First-principles data

We ran HSE06 on Cd$_2$Be$_3$Se$_5$ in C2, no. 5 and found that its calculated VBM–CBM gap is 3.1 eV.
When BaSrAuGe in R3m, no. 160 is calculated with r²SCAN, the average DOS within approximately ±0.2 eV of the Fermi level is 0.704 states/eV per atom, the average electron speed at the Fermi level is 3.012 10⁵ m/s, the Drude ħω_p (rms average over x, y and z) is 2.391 eV, the ab-plane unscreened plasma frequency is 2.843 eV, the unscreened plasma frequency along c is 0.992 eV and the ρ × λ (directional average) is 31.79 10⁻¹⁶ Ω m².
We ran r2SCAN+rVV10 on pyrite-type FeSe$_2$ and found that its net magnetic moment μ is 0.0 Bohr magnetons per atom.
We ran HSE06 on PbBi$_2$Se$_4$ in R-3m, no. 166 and found that its calculated E$_g$ (monolayer) is 1.38 eV.